cubic La2O3 by r2SCAN => rms displacement along one axis at 0 K (La) 0.032 Å, rms displacement along one axis at 0 K (O) 0.060 Å
Hf2S (space group No. 194) by r2SCAN => thermal pressure at 300 K (a) 2.5 MPa/K, thermal pressure at 300 K (b) 2.5 MPa/K, thermal pressure at 300 K (c) 3.7 MPa/K